Simulation summary

1. In2CuSn (Fm-3m), at 4 GPa: r2SCAN (remark: doubtful) Fermi-surface average of vF 8.727 10⁵ m/s